Computed values

compound & symmetry & theory & remark & result \\
\hline
O$_{19}$Os$_4$Sr$_7$ & C2/m & r²SCAN & - & total magnetic moment per formula unit 0.00 μB \\
spessartine (Al$_2$Mn$_3$O$_{12}$Si$_3$) & - & vdW-DF3-opt2 & in its own antiferromagnetic order & total magnetic moment 0.00 μB per formula unit \\
molysite (iron(III) chloride) & R$\bar{3}$ & r²SCAN+U+rVV10 & - & net moment per formula unit 0.00 μB \\
CuO$_{12}$Ru$_3$ & R3c & r²SCAN+U & the magnetic order is undecided & magnetic moment 1.00 μB/formula unit \\
terbium niobate (TbNbO$_4$) & I4$_1$/amd & r²SCAN & 4f moments left out & net moment per formula unit 0.00 μB \\
AlGe$_3$Ni$_4$ & R3 & r²SCAN & - & total spin moment per formula unit 0.00 μB \\
Li2BaAl2O2N2 & P42/m & r²SCAN & - & net moment 0.00 μB/formula unit \\
CoCu & R$\bar{3}$m & GGA-PBEsol & other calculations of this phase find no net moment & total spin moment per formula unit 1.57 μB \\